Simulation summary

| Crystal | Symmetry | System | Theory | Standard entropy at 298.15 K [J/(mol K)] | measured |
|---|---|---|---|---|---|
| RbLaS2 | R-3m | - | PBEsol | 151.00 | - |
| NiAs-type PtBi | - | - | PBEsol | 96.76 | - |
| AlB2-type ZrB2 | P6/mmm | pressure: 5 GPa | PET-OMAD-S (machine-learned potential) | 37.02 | ZrB2 (P6/mmm) at ambient pressure: standard entropy = 35.9 J/(mol K) (298 K) |
| SrGaGeH | P3m1 | - | PBEsol | 114.36 | - |